Within HISS, Ti4Ru2NiAl9 [#99] (+3% uniaxial strain along [001]) is found to have a volume of 14.7 Å³ per atom.
A Cu_Zn center in kesterite AgCuZnSnSe4 was studied in r²SCAN+rVV10 with HSE06 band edges, where its unpaired electrons (charge 0) equals 1 and its unpaired electrons (charge -1) equals 0.00.
Within r²SCAN+rVV10, C14H18N2OS [#2] is found to have a nearest neighbours (H–N) of 1.02 Å, a nearest neighbours (C–H) of 1.08 Å, a nearest neighbours (C–O) of 1.23 Å, a nearest neighbours (C–N) of 1.34 Å, a nearest neighbours (C–C) of 1.39 Å and a nearest neighbours (C–S) of 1.68 Å.
Within PET-MAD-S 1.6 (machine-learned potential), WSiC2 [#160] is found to have a shear modulus (Hill average) of 46.16 GPa, a Young's modulus (Hill average) of 130.0 GPa, an elastic constant C11 of 371.6 GPa, an elastic constant C12 of 153.5 GPa, an elastic constant C13 of 144.1 GPa and an elastic constant C33 of 525.6 GPa.
Rb2NiFeSe4 [#70] was studied in DFT-r2SCAN, where its mean spins with what they induce (Fe) equals 2 μB.
C12H36I4O6S6Zn [#148] was studied in r²SCAN+rVV10, where its quadrupole coupling size (O) equals 10.4 MHz, its highest NQR line (O) equals 3.11 MHz, its field gradient Vzz (S) equals -20.6 ×10²¹ V/m², its field gradient's asymmetry (S) equals 0.39, its quadrupole coupling size (S) equals 34.6 MHz and its highest NQR line (S) equals 17.7 MHz.
Within DFT-r2SCAN, non-crystalline manganese-cobalt-boron (41 at.% Mn, 40 at.% Co and 19 at.% B) (remark: a learned potential made the glass) is found to have a density of 7.20 g/cm³.
Within DFT-r2SCAN, Sc4GaCSb [#63] is found to have an absorption of a small sphere in water (400 to 700 nm) of 14 μm²/μm³ and an absorption of a small sphere in water (700 to 1350 nm) of 4.7 μm²/μm³.
Sc3As [Cmcm] was studied in DFT-r2SCAN, where its volume equals 21.6 Å³ per atom.
Ge5Si10C [P3m1] (-1% biaxial strain in the (0001) plane) was studied in rMS-RPBEl, where its density of states within about 0.4 eV of the Fermi level equals 0.055 states/eV per atom.
Within r²SCAN+SOC, Fe4Rh3Pt [#51] is found to have a spin magnetisation of 1.79 T.
Ni3Ti on amorphous ZrO2 was studied in r²SCAN with HSE06 band edges (remark: a learned potential made the glass; doubtful), where its hole barrier equals 3.77 eV.
Within r²SCAN+U, Li2YUF8 [#82] is found to have an electrons per atom (filled shells, F 2p) of 5.6 and a band centre from the valence band top (filled shells, F 2p) of -6.96 eV.
Y6GeTe2S3 [#12] was studied in DFT-HSE06, where its theoretical band gap equals 0.00 eV.
Within DFT-r2SCAN, Al2SnO5 [#63] is found to have a mean electron effective mass of 0.42 electron masses.
Within DFT-r2SCAN, Zn3P2 [#206] is found to have a nearest neighbours (Zn–P) of 2.35 Å.
Within DFT-r2SCAN, Pd8AlSn2 [#71] is found to have a permittivity at 633 nm (ε1) of -7.6 and a permittivity at 633 nm (ε2) of 19.
RbN3 [#166] (on the lattice of KN3) was studied in DFT-HSE06, where its theoretical smallest direct gap equals 5.783 eV.
Within PET-OMAD-S (machine-learned potential), NbPtAl2 [#123] is found to have a shear modulus (Hill average) of 50.90 GPa, a Young's modulus (Hill average) of 138.1 GPa, an elastic constant C11 of 239.9 GPa, an elastic constant C12 of 77.10 GPa, an elastic constant C13 of 156.0 GPa and an elastic constant C33 of 207.8 GPa.
NaCdSe [#2] was studied in DFT-HSE06, where its theoretical least direct gap equals 1.99 eV and its theoretical band gap with spin-orbit coupling equals 1.69 eV.
Within DFT-r2SCAN, Rb2Cu3MgF12 [#166] is found to have a net magnetic moment of 0.09 μB per atom.
Within r²SCAN+rVV10, TlAgTe [#62] is found to have a rms displacement at 298 K (Te, a) of 0.146 Å, a rms displacement at 298 K (Te, b) of 0.127 Å and a rms displacement at 298 K (Te, c) of 0.146 Å.
Within HSE06+SOC, hole-type charge carriers in WO2(SeO3) [#9] is found to have a highest power factor over relaxation time (300 K) of 12 ×10¹⁰ W/(m K² s), a highest power factor over relaxation time (600 K) of 21 ×10¹⁰ W/(m K² s) and a highest power factor over relaxation time (900 K) of 26 ×10¹⁰ W/(m K² s).
La2Pt4GaGe3 [#115] was studied in DFT-r2SCAN, where its wavelength (dip in reflectance) equals 530 nm and its reflectance (dip in reflectance) equals 41 %.
Within DFT-r2SCAN, ScNiRhGe3 [I4/mmm] is found to have a formation energy of -0.60 eV per atom.
Within DFT-r2SCAN, YAu2(SO4)4 [#12] (at 600 K) is found to have a frequency below which heat is carried (50%) of 47 cm-1 and a frequency below which heat is carried (90%) of 441 cm-1.
Within DFT-r2SCAN, SrCa4Au5 [#123] is found to have a bulk modulus of 53 GPa.
Within r²SCAN+rVV10, Tl3Y2NpS6 [#12] is found to have a mean electron effective mass of 1.20 electron masses.
VW2Al8 [C2/m] was studied in DFT-r2SCAN, where its plasma frequency equals 1.72 eV, its rms Fermi velocity equals 2.16 ×10⁵ m/s, its resistivity times mean free path equals 39.2 ×10⁻¹⁶ Ω m², its lowest plasma frequency equals 1.63 eV, its highest plasma frequency equals 1.82 eV and its resistivity times mean free path along best axis equals 35.6 ×10⁻¹⁶ Ω m².
Conduction electrons in CrW3O12 [#1] was studied in HSE06+SOC, where its Seebeck coefficient at 900 K (doping 1e+18 per cm³) equals -820 μV/K, its Seebeck coefficient at 900 K (doping 1e+19 per cm³) equals -622 μV/K, its Seebeck coefficient at 900 K (doping 1e+20 per cm³) equals -424 μV/K and its Seebeck coefficient at 900 K (doping 1e+21 per cm³) equals -225 μV/K.
Within DFT-r2SCAN, Mg2NbIr2 [Cmmm] is found to have a field gradient Vzz (Mg) of 1.02 ×10²¹ V/m², a field gradient's asymmetry (Mg) of 0.50, a quadrupole coupling size (Mg) of 4.89 MHz, a highest NQR line (Mg) of 1.40 MHz and a field gradient Vzz (Nb) of 0.48 ×10²¹ V/m².
Pb2Cd2SnSe5 [R3m] (R3m order with 12% unlike pairs) was studied in DFT-PBEsol, where its energy relative to the R-3m order with 0% unlike pairs equals -1.985 meV/atom.